DFT results

Ca3Mn2N4 (space group C2/m)
functional: r²SCAN
elastic constant C46: -9.8 GPa

Ag2 Mg3 Ni1 (space group P4/mmm)
functional: r²SCAN
ħω_p: 6.35 eV
Fermi velocity vF (rms): 8.03 ×10⁵ m/s
electrical resistivity times electron MFP: 11.3 ×10⁻¹⁶ Ω m²
ωp,min: 5.74 eV
ωp,max: 6.64 eV
resistivity scaling figure of merit ρλ for the best axis: 10.2 ×10⁻¹⁶ Ω m²

Mg6 S5 Se1 (space group C2/m), (131) surface plane, top layer Mg6 S5 Se1, then Mg6 S5 Se1
functional: r²SCAN
lowest empty surface level below the bottom of the conduction band: 0.14 eV
tensile surface stress τ averaged over in-plane directions: 1.7 N/m

Al1 Mg2 Pt3 (space group Cmmm)
functional: r²SCAN
E_f: -1.00 eV atom⁻¹

Ag2 Al1 In1 Te4 (space group I-4), temperature: 900, bands: hse06, carriers: electrons, doping: 19
functional: r2SCAN's bands fitted to HSE06's (with spin-orbit coupling)
E_CBM − E_VBM of the bands used (HSE06+SOC): 1.27 eV

Ce4 Nb1 O10 (space group R-3m)
functional: r2SCAN+U
free-carrier plasma energy without interband screening: 0.67 eV
position of the lowest plasmon resonance: 14.60 eV
solar absorptivity of the opaque material: 79 %
visible light transmission (VLT) through a 10 nm film: 85 %
interband ε2 averaged over 800–2500 nm: 0.29

Ge2 V1 (space group P6222)
functional: r²SCAN
E_f: -0.13 eV atom⁻¹

Be1 P2 (space group P41212)
functional: r²SCAN
Fröhlich α (electrons): 0.071
binding energy of the electron polaron: 4.7 meV
effective mass of the electron polaron: 1.1 m₀
hole polaron coupling constant (Froehlich alpha): 0.050
polaron binding energy for holes: 3.3 meV
m* (hole polaron): 0.64 m₀

ZrTeS4 (space group Pmn21)
functional: r2SCAN+rVV10 shifted to the HSE06 gap
long-wavelength refractive index: 3.44
electronic part of the relative permittivity (εel): 11.8
index of refraction n for 589 nm light: 4.59
birefringence in the long-wavelength limit: 1.029
Δn(589 nm): 2.042
lowest photon energy with direct absorption coefficient α_dir ≥ 1 μm⁻¹: 1.68 eV

Co1 Ir1 Ni1 Rh1 (space group R3m)
functional: PBEsol+DMFT
largest screened d-shell local moment in the paramagnetic phase: 0.761 μ_B
highest instantaneous on-site magnetic moment of the d electrons: 1.632 μ_B
QP mass enhancement: 1.869

Ca3 Ga3 Ni2 (space group C2/m), (010) surface plane, slab thickness = 4.1 Å
functional: GGA-PBEsol
remark: doubtful
density of states within about 0.2 eV of the Fermi energy: 0.727 states/eV per atom

As3 Sb1 Sn2 Zn2 (space group C2), electrons in the conduction band
functional: HSE06+SOC
Seebeck coefficient α for a doping density of 1e+18/cm³ at 300 K: -121 μV K⁻¹
Seebeck coefficient α for a doping density of 1e+19/cm³ at 300 K: -46 μV K⁻¹
Seebeck coefficient α for a doping density of 1e+20/cm³ at 300 K: -50 μV K⁻¹

Ga1 La1 Mg1 (space group P-62m), holes
functional: HSE06+SOC
Seebeck coefficient α for a doping density of 1e+18/cm³ at 300 K: -14 μV K⁻¹
Seebeck coefficient α for a doping density of 1e+19/cm³ at 300 K: -13 μV K⁻¹
Seebeck coefficient α for a doping density of 1e+20/cm³ at 300 K: 3 μV K⁻¹
Seebeck coefficient α for a doping density of 1e+21/cm³ at 300 K: 41 μV K⁻¹

Ag4 Pd1 Pt1 Y6 (space group I4/mmm)
functional: BEEF-vdW
computed E_gap: 0.00 eV

CaBi2Ta2O9 (space group Cmc21), N on O's site, site 8b at 0.09 0.45 0.15
functional: r2SCAN with HSE06 band edges
zero-phonon transition energy for electron capture by the q = 0 defect: 2.89 eV
lattice relaxation energy for electron capture by the 0 charge state: 1.10 eV
mean phonon energy ħω for electron capture at q = 0: 57 meV
lower bound on the electron–phonon coupling strength (Huang–Rhys S) for electron capture at defect charge 0: 19.4
PL peak position for radiative electron capture by the 0 charge state: 1.79 eV

C10H18O10Sr (space group P-1)
functional: HSE
computed direct band gap: 6.53 eV
computed band gap including spin-orbit coupling: 6.45 eV